## Ca6NiGaSn (space group #71)
r²SCAN results
volume of the unit cell: 1059 Å³
number of atoms in the cell: 36

## β-K2SO4
revPBE results
volume of the unit cell (28 atoms): 498.1 Å³

## A15 V3Ir (space group Pm-3n)
LDA results
volume of the unit cell: 103.4 Å³
number of formula units Z: 2

## β-WO3 (space group #60)
SevenNet-0 (machine-learned potential) results
volume of the unit cell (Z = 8): 460.8 Å³
volume per atom: 14.40 Å³

## BaAu2Ga (space group #166)
r²SCAN results
volume of the unit cell (hexagonal axes, 12 atoms): 308.2 Å³

## ZnCN2 (space group R-3m)
r²SCAN results
volume of the unit cell (hexagonal axes): 127.1 Å³
number of atoms in the cell: 12
volume per atom: 10.59 Å³

## AlInN2 (space group Pmma)
LDA results
volume of the unit cell (8 atoms): 129.4 Å³
volume per atom: 16.17 Å³

## Cu3Au-type HfRh3
PBE results
volume of the unit cell (4 atoms): 61.76 Å³

## rhombohedral perovskite CsGeCl3
HSE06 results
volume of the unit cell (hexagonal axes): 510.1 Å³
number of atoms in the cell: 15
volume per atom: 34.01 Å³

## IrAgCu4 (space group #6)
PBE results
volume of the unit cell: 80.09 Å³
number of atoms in the cell: 6

## SnSe2 (space group #136)
PET-OMat-S (machine-learned potential) results
volume of the unit cell (6 atoms): 173.9 Å³
volume per atom: 28.99 Å³

## AgCoP (space group #216)
HSE06 results
volume of the unit cell (12 atoms): 194.4 Å³

## CoPtNi2 (space group #119)
EAM (force field) results
volume of the unit cell (8 atoms): 92.83 Å³

## Lu5Ta2Nb3O20 (space group #15)
r2SCANh results
volume of the unit cell: 1415 Å³
number of formula units Z: 4
volume per atom: 11.79 Å³

## MnAuPd (space group #107)
PET-OMat-S (machine-learned potential) results
remark: not the ground state
volume of the unit cell: 95.93 Å³
number of atoms in the cell: 6
volume per atom: 15.99 Å³

## CrRu3 (space group #59)
PBEsol results
volume of the unit cell: 102.9 Å³
number of atoms in the cell: 8